Simulation summary

Ti6InAl5 (Immm, no. 71) by r²SCAN (remark: metallic, and in good metals electrons carry most of the heat) => bulk over shear modulus 1.46, longitudinal sound speed 6.87 km/s, transverse sound speed 4.11 km/s, mean sound speed 4.54 km/s, Debye temperature 531 K, minimum lattice thermal conductivity 1.3 W/(m K)
Ca2FePt3Si4 (P-4m2, no. 115) by r²SCAN (remark: metallic, and in good metals electrons carry most of the heat) => bulk over shear modulus 2.73, longitudinal sound speed 4.82 km/s, transverse sound speed 2.39 km/s, mean sound speed 2.68 km/s, Debye temperature 310 K, minimum lattice thermal conductivity 0.80 W/(m K)
LaCo4Zn8 (I4/mmm, no. 139) by r²SCAN (remark: metallic, and in good metals electrons carry most of the heat) => bulk over shear modulus 2.85, longitudinal sound speed 4.42 km/s, transverse sound speed 2.16 km/s, mean sound speed 2.43 km/s, Debye temperature 296 K, minimum lattice thermal conductivity 0.82 W/(m K)
Au2SiTe4 (I-42m) by r2SCAN+rVV10 (remark: metallic, and in good metals electrons carry most of the heat) => bulk over shear modulus 3.81, longitudinal sound speed 2.66 km/s, transverse sound speed 1.17 km/s, mean sound speed 1.32 km/s, Debye temperature 128 K, minimum lattice thermal conductivity 0.29 W/(m K)
AmMoO4 (C2/c, no. 15) by r2SCAN+U => bulk over shear modulus 2.17, longitudinal sound speed 4.97 km/s, transverse sound speed 2.65 km/s, mean sound speed 2.96 km/s, Debye temperature 376 K, minimum lattice thermal conductivity 1.0 W/(m K)
Ba6Ge2NF (Fm-3m, no. 225) by r2SCAN+rVV10 (remark: metallic, and in good metals electrons carry most of the heat) => bulk over shear modulus 1.49, longitudinal sound speed 3.70 km/s, transverse sound speed 2.20 km/s, mean sound speed 2.44 km/s, Debye temperature 230 K, minimum lattice thermal conductivity 0.45 W/(m K)
Pd6CuGa2 (P42/mnm) by r²SCAN (remark: metallic, and in good metals electrons carry most of the heat) => bulk over shear modulus 4.04, longitudinal sound speed 4.63 km/s, transverse sound speed 2.00 km/s, mean sound speed 2.26 km/s, Debye temperature 277 K, minimum lattice thermal conductivity 0.82 W/(m K)
BaIrSn2Ge (I4mm) by r²SCAN (remark: metallic, and in good metals electrons carry most of the heat) => bulk over shear modulus 1.95, longitudinal sound speed 3.78 km/s, transverse sound speed 2.09 km/s, mean sound speed 2.33 km/s, Debye temperature 237 K, minimum lattice thermal conductivity 0.52 W/(m K)
Ir4Al (I4/m, no. 87) by r²SCAN (remark: metallic, and in good metals electrons carry most of the heat) => bulk over shear modulus 2.03, longitudinal sound speed 5.23 km/s, transverse sound speed 2.86 km/s, mean sound speed 3.19 km/s, Debye temperature 393 K, minimum lattice thermal conductivity 1.0 W/(m K)
Sr2ZnBi2 (Ibam) by r2SCAN+rVV10 => bulk over shear modulus 1.83, longitudinal sound speed 3.11 km/s, transverse sound speed 1.75 km/s, mean sound speed 1.95 km/s, Debye temperature 181 K, minimum lattice thermal conductivity 0.36 W/(m K)
YScRhIr (F-43m, no. 216) by r²SCAN (remark: metallic, and in good metals electrons carry most of the heat) => bulk over shear modulus 3.15, longitudinal sound speed 4.59 km/s, transverse sound speed 2.17 km/s, mean sound speed 2.44 km/s, Debye temperature 276 K, minimum lattice thermal conductivity 0.72 W/(m K)
CrMnB3 (Cmcm, no. 63) by r²SCAN (remark: metallic, and in good metals electrons carry most of the heat) => bulk over shear modulus 1.15, longitudinal sound speed 9.32 km/s, transverse sound speed 5.91 km/s, mean sound speed 6.50 km/s, Debye temperature 968 K, minimum lattice thermal conductivity 2.9 W/(m K)
SrIr4Ga2Ge4 (I-42m) by r²SCAN => bulk over shear modulus 1.72, longitudinal sound speed 5.01 km/s, transverse sound speed 2.87 km/s, mean sound speed 3.19 km/s, Debye temperature 361 K, minimum lattice thermal conductivity 0.87 W/(m K)
Sc4FeCu (P4/mmm) by r²SCAN (remark: metallic, and in good metals electrons carry most of the heat) => bulk over shear modulus 2.35, longitudinal sound speed 5.07 km/s, transverse sound speed 2.64 km/s, mean sound speed 2.96 km/s, Debye temperature 325 K, minimum lattice thermal conductivity 0.79 W/(m K)
TbTe (Fm-3m) by r2SCAN+rVV10 (remark: metallic, and in good metals electrons carry most of the heat) => bulk over shear modulus 2.72, longitudinal sound speed 3.60 km/s, transverse sound speed 1.79 km/s, mean sound speed 2.01 km/s, Debye temperature 195 K, minimum lattice thermal conductivity 0.42 W/(m K)
Sc2Pd9In (P4/mmm, no. 123) by r²SCAN (remark: metallic, and in good metals electrons carry most of the heat) => bulk over shear modulus 2.95, longitudinal sound speed 4.76 km/s, transverse sound speed 2.30 km/s, mean sound speed 2.58 km/s, Debye temperature 307 K, minimum lattice thermal conductivity 0.83 W/(m K)
La2Ir4Ge3P (P-4m2, no. 115) by r²SCAN (remark: metallic, and in good metals electrons carry most of the heat) => bulk over shear modulus 2.39, longitudinal sound speed 4.69 km/s, transverse sound speed 2.43 km/s, mean sound speed 2.72 km/s, Debye temperature 307 K, minimum lattice thermal conductivity 0.76 W/(m K)
Y2Mg7 (R-3m) by r²SCAN (remark: metallic, and in good metals electrons carry most of the heat) => bulk over shear modulus 1.53, longitudinal sound speed 5.59 km/s, transverse sound speed 3.30 km/s, mean sound speed 3.66 km/s, Debye temperature 371 K, minimum lattice thermal conductivity 0.79 W/(m K)
Cu2PtGa (P4/mmm, no. 123) by r²SCAN (remark: metallic, and in good metals electrons carry most of the heat) => bulk over shear modulus 3.54, longitudinal sound speed 4.46 km/s, transverse sound speed 2.02 km/s, mean sound speed 2.28 km/s, Debye temperature 288 K, minimum lattice thermal conductivity 0.85 W/(m K)
Mn3(P2O7)2 (P-1, no. 2) by r2SCAN+U => bulk over shear modulus 1.48, longitudinal sound speed 4.66 km/s, transverse sound speed 2.78 km/s, mean sound speed 3.07 km/s, Debye temperature 388 K, minimum lattice thermal conductivity 1.0 W/(m K)
ErCo(CN)6 (P63/mmc, no. 194) by r²SCAN => bulk over shear modulus 3.52, longitudinal sound speed 6.22 km/s, transverse sound speed 2.82 km/s, mean sound speed 3.18 km/s, Debye temperature 339 K, minimum lattice thermal conductivity 0.85 W/(m K)
CrMn6SnN2 (P4/mmm, no. 123) by r²SCAN (remark: metallic, and in good metals electrons carry most of the heat) => bulk over shear modulus 1.61, longitudinal sound speed 5.37 km/s, transverse sound speed 3.13 km/s, mean sound speed 3.48 km/s, Debye temperature 438 K, minimum lattice thermal conductivity 1.2 W/(m K)
Y2PdZn3 (Pmm2, no. 25) by r²SCAN (remark: metallic, and in good metals electrons carry most of the heat) => bulk over shear modulus 2.56, longitudinal sound speed 4.28 km/s, transverse sound speed 2.17 km/s, mean sound speed 2.43 km/s, Debye temperature 266 K, minimum lattice thermal conductivity 0.65 W/(m K)
Cs2CuBrCl6 (I4/mmm, no. 139) by r2SCAN+rVV10 => bulk over shear modulus 2.23, longitudinal sound speed 2.92 km/s, transverse sound speed 1.54 km/s, mean sound speed 1.73 km/s, Debye temperature 167 K, minimum lattice thermal conductivity 0.35 W/(m K)